{"formula": "M'-type TaGdO4", "case": "Hf-on-Ta substitution (Hf_Ta), 12.5% Hf doping", "xc": "r2SCAN", "net spin moment of the cell [μB]": 55, "largest spin moment on one atom [μB]": 6.748}
{"formula": "MgB7", "sg": "C2/m", "case": "O-on-B substitution (O_B) (site 1 of 5), 1 of 56 replaced", "xc": "LDA", "remark": "doubtful", "net spin moment of the cell [μB]": 0.001, "largest spin moment on one atom [μB]": 0.000}
{"formula": "Ga3PAs2", "sg": "P3m1", "case": "neutral As vacancy defect (v_As) (site 1 of 4), simulation box of 36 atoms", "xc": "LDA", "remark": "doubtful", "net spin moment of the cell [μB]": 0.492, "largest spin moment on one atom [μB]": 0.041}
{"formula": "MgGaInO4", "sg": "R3m", "case": "neutral Mg on the Ga site (Mg_Ga), simulation box of 28 atoms", "xc": "r2SCAN", "net spin moment of the cell [μB]": 0.999, "largest spin moment on one atom [μB]": 0.513}
{"formula": "InAlN2", "sg": "Pmn21", "case": "neutral N vacancy (site 3 of 4), 32-atom cell", "xc": "DD-RSH-CAM", "remark": "doubtful", "net spin moment of the cell [μB]": 1}
{"formula": "ceria (CeO2)", "sg": "Fm-3m", "case": "Re substituting for Ce, 1 in 16", "xc": "PBEsol", "net spin moment of the cell [μB]": 3, "largest spin moment on one atom [μB]": 0.379}
{"formula": "Rb5CoTeO2", "sg": "P4/mmm", "case": "neutral Rb vacancy (13-fold site), 36-atom cell", "xc": "PBEsol", "net spin moment of the cell [μB]": 9, "largest spin moment on one atom [μB]": 1.806}
{"formula": "Sr₂SnO₄", "sg": "Cmce", "case": "rhenium on the tin site, 1 in 4", "xc": "PBEsol+SOC", "remark": "doubtful: the moment doesn't fit the electron count, so bands are partly filled on this k-mesh", "net spin moment of the cell [μB]": 2.887, "largest spin moment on one atom [μB]": 2.103, "largest orbital moment on one atom, in size [μB]": 0.101}